First-principles data

At the PBEsol level, Sn4Ge5C (R3m) shows a cell volume (hexagonal axes) of 759.7 Å³, a number of atoms in the cell of 30 and a volume per atom of 25.32 Å³.
At the r2SCAN level, Ga2Si2O7 (P21/c) shows a cell volume of 240.9 Å³ and a number of atoms in the cell of 22.
At the r2SCAN level, cubic silver(I) oxide shows a cell volume (6 atoms) of 107.6 Å³.
According to r2SCAN, CaInF5 (C2/c) has a cell volume (Z = 4) of 451.6 Å³ and a volume per atom of 16.13 Å³.
At the r2SCAN+rVV10 level, alpha-cadmium phosphide (P42/nmc) shows a cell volume (40 atoms) of 938.8 Å³.
According to r2SCAN+rVV10, Al2O5C (Pca21) has a cell volume (Z = 4) of 327.7 Å³.
According to PBEsol, Cd2ZnCo6Si3 (Cmmm) (remark: doubtful: it relaxed to a cell whose proportions differ from the given one's by over 8%) has a cell volume of 282.7 Å³ and a number of formula units Z of 2.
According to HSE06, Au2SrBa4O8 (I4/mmm) has a cell volume (Z = 2) of 509.8 Å³ and a volume per atom of 16.99 Å³.